DFT results

* Na2NiSeS [Cmc21]: r2SCAN minimum Ni–S interatomic distance 2.23 Å, minimum Ni–Se interatomic distance 2.34 Å, minimum Na–S interatomic distance 2.80 Å
* BaY4Te6 [Cmcm]: r2SCAN+rVV10 minimum Y–Te interatomic distance 2.99 Å, minimum Ba–Te interatomic distance 3.40 Å
* Mg17Al11Si [Cm]: r2SCAN minimum Al–Si interatomic distance 2.61 Å, shortest Al–Al bond length 2.67 Å, minimum Mg–Si interatomic distance 2.84 Å, minimum Mg–Al interatomic distance 2.86 Å, shortest Mg–Mg bond length 3.02 Å
* Cs4Bi2CuCl12 [C2/m]: r2SCAN+U+rVV10 minimum Cu–Cl interatomic distance 2.32 Å, minimum Bi–Cl interatomic distance 2.55 Å, minimum Cs–Cl interatomic distance 3.64 Å
* CuScSnSeS2 [Cmcm]: r2SCAN minimum Cu–S interatomic distance 2.27 Å, minimum Cu–Se interatomic distance 2.46 Å, minimum Sc–S interatomic distance 2.62 Å, minimum Sn–S interatomic distance 2.98 Å
* Hf2RhIr [Pmmn]: r2SCAN minimum Hf–Rh interatomic distance 2.74 Å, minimum Hf–Ir interatomic distance 2.79 Å
* Rb4TlBr5 [I4/m]: r2SCAN+rVV10 minimum Tl–Br interatomic distance 3.34 Å, minimum Rb–Br interatomic distance 3.38 Å
* Sr2Ru2Rh3B4 [Fmmm]: r2SCAN minimum Ru–B interatomic distance 2.10 Å, minimum Rh–B interatomic distance 2.18 Å, minimum Sr–B interatomic distance 3.08 Å
* AgGaSe2 [Pmn21]: r2SCAN+rVV10 minimum Ga–Se interatomic distance 2.30 Å, minimum Ag–Se interatomic distance 2.60 Å
* La3Rh2Ir [C2/m]: r2SCAN shortest Rh–Rh bond length 2.92 Å, minimum La–Ir interatomic distance 2.94 Å, minimum La–Rh interatomic distance 2.94 Å
* CuNiSe2 [Pc]: r2SCAN minimum Ni–Se interatomic distance 2.38 Å, minimum Cu–Se interatomic distance 2.44 Å
* ScVCu4Al2 [P4/mmm]: r2SCAN minimum Cu–Al interatomic distance 2.58 Å, minimum V–Cu interatomic distance 2.58 Å, minimum Sc–Cu interatomic distance 2.65 Å
* La4CuTe3 [Cmmm]: r2SCAN+rVV10 minimum La–Cu interatomic distance 3.05 Å, minimum La–Te interatomic distance 3.19 Å
* C4H4CoN2O10V4 [P21/m]: r2SCAN+rVV10 minimum C–H interatomic distance 1.08 Å, minimum C–N interatomic distance 1.33 Å, minimum V–O interatomic distance 1.63 Å, minimum Co–O interatomic distance 2.01 Å
* TlPH2Se2 [C2/m]: r2SCAN+rVV10 minimum P–H interatomic distance 1.41 Å, minimum P–Se interatomic distance 2.15 Å, minimum Tl–H interatomic distance 2.93 Å
* Y2Cu2Sn [Cmmm]: r2SCAN shortest Cu–Cu bond length 2.50 Å, minimum Cu–Sn interatomic distance 2.76 Å, minimum Y–Cu interatomic distance 2.90 Å
* Ba7Ca2Mn3Cr2O20 [C2/m]: r2SCAN+U minimum Cr–O interatomic distance 1.66 Å, minimum Mn–O interatomic distance 1.85 Å, minimum Ca–O interatomic distance 2.18 Å, minimum Ba–O interatomic distance 2.67 Å
* Co2PtTe4 [Fd-3m]: r2SCAN minimum Co–Te interatomic distance 2.55 Å, minimum Pt–Te interatomic distance 2.57 Å
* DyPdIn [P-62m]: r2SCAN minimum Pd–In interatomic distance 2.75 Å, minimum Dy–Pd interatomic distance 3.00 Å
* Na3FeSiO4(CO3) [P21/m]: r2SCAN+U minimum C–O interatomic distance 1.28 Å, minimum Si–O interatomic distance 1.62 Å, minimum Fe–O interatomic distance 1.92 Å, minimum Na–O interatomic distance 2.26 Å
* RbNaCa2Nb4O13 [P4/mmm]: r2SCAN minimum Nb–O interatomic distance 1.77 Å, minimum Ca–O interatomic distance 2.52 Å, minimum Na–O interatomic distance 2.77 Å, minimum Rb–O interatomic distance 3.16 Å
* Cs4U(SCN)8 [P4/n]: r2SCAN+rVV10 minimum C–N interatomic distance 1.18 Å, minimum C–S interatomic distance 1.61 Å, minimum U–N interatomic distance 2.41 Å, minimum Cs–N interatomic distance 3.25 Å
* KLiVCl6 [C2]: r2SCAN+U+rVV10 minimum V–Cl interatomic distance 2.31 Å, minimum Li–Cl interatomic distance 2.47 Å, minimum K–Cl interatomic distance 3.07 Å
* C12H12CdN4O5S [P-1]: r2SCAN+rVV10 minimum C–S interatomic distance 1.72 Å, minimum Cd–N interatomic distance 2.27 Å